Computed values

r2SCAN+rVV10 run on La₃RhSe₂ (space group I4/mmm) finished: imaginary part of the interband dielectric function at 0.5 eV = 22, imaginary part of the interband dielectric function at 0.75 eV = 13, imaginary part of the interband dielectric function at 1 eV = 7.6, imaginary part of the interband dielectric function at 1.25 eV = 2.9, imaginary part of the interband dielectric function at 1.5 eV = 5.4, imaginary part of the interband dielectric function at 2 eV = 4.4
r2SCAN meta-GGA run on Mg₃Ga₄Al₇ (space group C2/m) finished: imaginary part of the interband dielectric function at 3 eV = 16, imaginary part of the interband dielectric function at 5 eV = 2.7
r2SCAN meta-GGA run on Sr₂RhAg (space group P2₁/m) finished: imaginary part of the interband dielectric function at 0.5 eV = 35, imaginary part of the interband dielectric function at 0.75 eV = 29, imaginary part of the interband dielectric function at 1 eV = 31, imaginary part of the interband dielectric function at 1.25 eV = 21, imaginary part of the interband dielectric function at 1.5 eV = 20, imaginary part of the interband dielectric function at 2 eV = 14
r2SCAN meta-GGA run on Y₃Ni₂AuIn₃ (space group P-62m) finished: imaginary part of the interband dielectric function at 3 eV = 12, imaginary part of the interband dielectric function at 5 eV = 6.2
r2SCAN meta-GGA run on HoHg₃ (space group P6₃/mmc) finished: imaginary part of the interband dielectric function at 0.5 eV = 106, imaginary part of the interband dielectric function at 0.75 eV = 62, imaginary part of the interband dielectric function at 1 eV = 49, imaginary part of the interband dielectric function at 1.25 eV = 34, imaginary part of the interband dielectric function at 1.5 eV = 27, imaginary part of the interband dielectric function at 2 eV = 13
r2SCAN meta-GGA run on hexagonal Mn₃Ge (space group P6₃/mmc) finished: imaginary part of the interband dielectric function at 0.5 eV = 57, imaginary part of the interband dielectric function at 0.75 eV = 45, imaginary part of the interband dielectric function at 1 eV = 38, imaginary part of the interband dielectric function at 1.25 eV = 28, imaginary part of the interband dielectric function at 1.5 eV = 25, imaginary part of the interband dielectric function at 2 eV = 18
r2SCAN meta-GGA run on Ni₃PtGe₄ (space group Pm) finished: imaginary part of the interband dielectric function at 3 eV = 15, imaginary part of the interband dielectric function at 5 eV = 12
r2SCAN meta-GGA run on Y₇Rh₂S₂ (space group Imm2) finished: imaginary part of the interband dielectric function at 0.5 eV = 49, imaginary part of the interband dielectric function at 0.75 eV = 41, imaginary part of the interband dielectric function at 1 eV = 32, imaginary part of the interband dielectric function at 1.25 eV = 25, imaginary part of the interband dielectric function at 1.5 eV = 18, imaginary part of the interband dielectric function at 2 eV = 11
r2SCAN meta-GGA run on BaRh4Si4 (space group I4/m) finished: imaginary part of the interband dielectric function at 0.5 eV = 42, imaginary part of the interband dielectric function at 0.75 eV = 40, imaginary part of the interband dielectric function at 1 eV = 31, imaginary part of the interband dielectric function at 1.25 eV = 26, imaginary part of the interband dielectric function at 1.5 eV = 27, imaginary part of the interband dielectric function at 2 eV = 16
r2SCAN meta-GGA run on MnNi4Pt4 (space group I4/mmm) finished: imaginary part of the interband dielectric function at 0.5 eV = 80, imaginary part of the interband dielectric function at 0.75 eV = 55, imaginary part of the interband dielectric function at 1 eV = 43, imaginary part of the interband dielectric function at 1.25 eV = 34, imaginary part of the interband dielectric function at 1.5 eV = 30, imaginary part of the interband dielectric function at 2 eV = 22
r2SCAN meta-GGA run on SrAgZn (space group Pnma) finished: imaginary part of the interband dielectric function at 0.5 eV = 73, imaginary part of the interband dielectric function at 0.75 eV = 42, imaginary part of the interband dielectric function at 1 eV = 23, imaginary part of the interband dielectric function at 1.25 eV = 18, imaginary part of the interband dielectric function at 1.5 eV = 19, imaginary part of the interband dielectric function at 2 eV = 15
r2SCAN meta-GGA run on Ta2Ru5SnB2 (space group P4/mbm) finished: imaginary part of the interband dielectric function at 0.5 eV = 29, imaginary part of the interband dielectric function at 0.75 eV = 9.0, imaginary part of the interband dielectric function at 1 eV = 11, imaginary part of the interband dielectric function at 1.25 eV = 14, imaginary part of the interband dielectric function at 1.5 eV = 22, imaginary part of the interband dielectric function at 2 eV = 25
r2SCAN meta-GGA run on Ba₂PdPt₄In₃ (space group P-4m2) finished: imaginary part of the interband dielectric function at 3 eV = 8.3, imaginary part of the interband dielectric function at 5 eV = 4.8
r2SCAN meta-GGA run on Nd2Mn3Cu9As7 (space group P-6) finished: imaginary part of the interband dielectric function at 3 eV = 15, imaginary part of the interband dielectric function at 5 eV = 8.2
r2SCAN meta-GGA run on Sr2AuSi2 (space group C2/m) finished: imaginary part of the interband dielectric function at 0.5 eV = 17, imaginary part of the interband dielectric function at 0.75 eV = 13, imaginary part of the interband dielectric function at 1 eV = 17, imaginary part of the interband dielectric function at 1.25 eV = 13, imaginary part of the interband dielectric function at 1.5 eV = 12, imaginary part of the interband dielectric function at 2 eV = 12
r2SCAN meta-GGA run on La₂AlGe₃ (space group Imm2) finished: imaginary part of the interband dielectric function at 0.5 eV = 63, imaginary part of the interband dielectric function at 0.75 eV = 40, imaginary part of the interband dielectric function at 1 eV = 39, imaginary part of the interband dielectric function at 1.25 eV = 26, imaginary part of the interband dielectric function at 1.5 eV = 23, imaginary part of the interband dielectric function at 2 eV = 14
r2SCAN+rVV10 run on BaSb2 (space group P21/m) finished: imaginary part of the interband dielectric function at 0.5 eV = 7.3, imaginary part of the interband dielectric function at 0.75 eV = 6.4, imaginary part of the interband dielectric function at 1 eV = 6.6, imaginary part of the interband dielectric function at 1.25 eV = 14, imaginary part of the interband dielectric function at 1.5 eV = 14, imaginary part of the interband dielectric function at 2 eV = 13
r2SCAN meta-GGA run on U2Co21B6 (space group Fm-3m) finished: imaginary part of the interband dielectric function at 3 eV = 17, imaginary part of the interband dielectric function at 5 eV = 9.0
r2SCAN meta-GGA run on CaSc₂Zr₃N₆ (space group C2/m) finished: imaginary part of the interband dielectric function at 3 eV = 3.5, imaginary part of the interband dielectric function at 5 eV = 5.0
r2SCAN meta-GGA run on YPd₆Cu₅ (space group Cmmm) finished: imaginary part of the interband dielectric function at 3 eV = 14, imaginary part of the interband dielectric function at 5 eV = 6.4
r2SCAN meta-GGA run on ZrPdZn2 (space group P21/m) finished: imaginary part of the interband dielectric function at 0.5 eV = 78, imaginary part of the interband dielectric function at 0.75 eV = 47, imaginary part of the interband dielectric function at 1 eV = 38, imaginary part of the interband dielectric function at 1.25 eV = 29, imaginary part of the interband dielectric function at 1.5 eV = 23, imaginary part of the interband dielectric function at 2 eV = 20
r2SCAN meta-GGA run on SrAg₃Au₈ (space group R3m) finished: imaginary part of the interband dielectric function at 0.5 eV = 93, imaginary part of the interband dielectric function at 0.75 eV = 46, imaginary part of the interband dielectric function at 1 eV = 35, imaginary part of the interband dielectric function at 1.25 eV = 34, imaginary part of the interband dielectric function at 1.5 eV = 25, imaginary part of the interband dielectric function at 2 eV = 9.5
r2SCAN meta-GGA run on Sc₂Cu₂Sb (space group P4/mbm) finished: imaginary part of the interband dielectric function at 0.5 eV = 21, imaginary part of the interband dielectric function at 0.75 eV = 28, imaginary part of the interband dielectric function at 1 eV = 38, imaginary part of the interband dielectric function at 1.25 eV = 36, imaginary part of the interband dielectric function at 1.5 eV = 23, imaginary part of the interband dielectric function at 2 eV = 21
r2SCAN meta-GGA run on ZrRhPd (space group Cm) finished: imaginary part of the interband dielectric function at 3 eV = 22, imaginary part of the interband dielectric function at 5 eV = 13
r2SCAN meta-GGA run on Sr (space group R-3m) finished: imaginary part of the interband dielectric function at 0.5 eV = 34, imaginary part of the interband dielectric function at 0.75 eV = 36, imaginary part of the interband dielectric function at 1 eV = 21, imaginary part of the interband dielectric function at 1.25 eV = 19, imaginary part of the interband dielectric function at 1.5 eV = 15, imaginary part of the interband dielectric function at 2 eV = 8.2
r2SCAN meta-GGA run on SrRhPF (space group P4/nmm) finished: imaginary part of the interband dielectric function at 3 eV = 6.8, imaginary part of the interband dielectric function at 5 eV = 3.3
r2SCAN meta-GGA run on La₃InAl₂ (space group P-3m1) finished: imaginary part of the interband dielectric function at 3 eV = 9.5, imaginary part of the interband dielectric function at 5 eV = 5.3
r2SCAN+rVV10 run on Au₃Bi₄ (space group C2/m) finished: imaginary part of the interband dielectric function at 0.5 eV = 131, imaginary part of the interband dielectric function at 0.75 eV = 85, imaginary part of the interband dielectric function at 1 eV = 64, imaginary part of the interband dielectric function at 1.25 eV = 48, imaginary part of the interband dielectric function at 1.5 eV = 34, imaginary part of the interband dielectric function at 2 eV = 23
r2SCAN meta-GGA run on Y₃Ag₄Si₄ (space group Immm) finished: imaginary part of the interband dielectric function at 3 eV = 17, imaginary part of the interband dielectric function at 5 eV = 8.0
r2SCAN meta-GGA run on LaIrCuIn5 (space group Imm2) finished: imaginary part of the interband dielectric function at 3 eV = 15, imaginary part of the interband dielectric function at 5 eV = 7.4
r2SCAN meta-GGA run on TaVW₄ (space group P4/mmm) finished: imaginary part of the interband dielectric function at 0.5 eV = 65, imaginary part of the interband dielectric function at 0.75 eV = 43, imaginary part of the interband dielectric function at 1 eV = 35, imaginary part of the interband dielectric function at 1.25 eV = 34, imaginary part of the interband dielectric function at 1.5 eV = 29, imaginary part of the interband dielectric function at 2 eV = 21
r2SCAN meta-GGA run on Ca₂Mg₃Zn₄ (space group Cmce) finished: imaginary part of the interband dielectric function at 0.5 eV = 112, imaginary part of the interband dielectric function at 0.75 eV = 58, imaginary part of the interband dielectric function at 1 eV = 41, imaginary part of the interband dielectric function at 1.25 eV = 33, imaginary part of the interband dielectric function at 1.5 eV = 27, imaginary part of the interband dielectric function at 2 eV = 14